| formula | space group | method | calculated electronic band gap Eg with SOC included [eV] |
|---|---|---|---|
| orthorhombic V12IrGa3 | Pmmm, no. 47 | DFT-r2SCAN | 0.00 |